{"compound": "BaAg₃Al₂", "space_group": "No. 63", "system": "(100) face, BaAg termination above AgAl", "method": "r2SCAN meta-GGA", "work function [eV]": 2.9}
{"compound": "TaS₅", "space_group": "No. 11", "system": "(001) face", "method": "r²SCAN+rVV10", "work function [eV]": 4.9}
{"compound": "Zr3Se", "space_group": "P42/n", "system": "(211) surface", "method": "r2SCAN meta-GGA", "work function [eV]": 3.6}
{"compound": "Ba₂SrSnO", "space_group": "No. 74", "system": "(121) face, BaSr termination above Ba₂Sn₂O₂", "method": "r²SCAN+rVV10", "work function [eV]": 1.8}